DFT results

* ordered Mg<sub>2</sub>Ge<sub>0.5</sub>Si<sub>0.5</sub> (R-3m): r²SCAN+rVV10 κ<sub>ph</sub>,a (300 K, r2SCAN BTE) 7.39 W/m·K, BTE-calculated b-direction phonon thermal conductivity κ<sub>ph</sub> at room temperature in r2SCAN 7.39 W/m·K, κ<sub>ph</sub> ∥ c (300 K, BTE, r2SCAN) 6.61 W/m·K, Λ<sub>50</sub> at room temperature (phonon BTE, r2SCAN) 25.6 nm, κ<sub>L</sub> (avg., isotopically pure, 300 K, r2SCAN-BTE) 7.48 W/m·K, r2SCAN BTE 4ph share of heat-carrying phonon scattering at room temperature 5.4 %
* hexagonal Al<sub>4</sub>SiC<sub>4</sub>: r²SCAN+rVV10 κ<sub>ph</sub>,a (300 K, r2SCAN BTE) 33.41 W/m·K, BTE-calculated b-direction phonon thermal conductivity κ<sub>ph</sub> at room temperature in r2SCAN 33.41 W/m·K, κ<sub>ph</sub> ∥ c (300 K, BTE, r2SCAN) 20.71 W/m·K, Λ<sub>50</sub> at room temperature (phonon BTE, r2SCAN) 48.4 nm, κ<sub>L</sub> (avg., isotopically pure, 300 K, r2SCAN-BTE) 29.43 W/m·K, r2SCAN BTE 4ph share of heat-carrying phonon scattering at room temperature 3.6 %